1. Pr$_2$CuFeO$_6$ in No. 14: r2SCAN+U, with PBEsol+U's ε∞ top of the phonon spectrum at Γ with the LO–TO correction applied 604 cm⁻¹, static birefringence 0.251
2. Na$_2$CoV$_2$O$_7$ in No. 113: r2SCAN+U, with HSE06's ε∞ top of the phonon spectrum at Γ with the LO–TO correction applied 991 cm⁻¹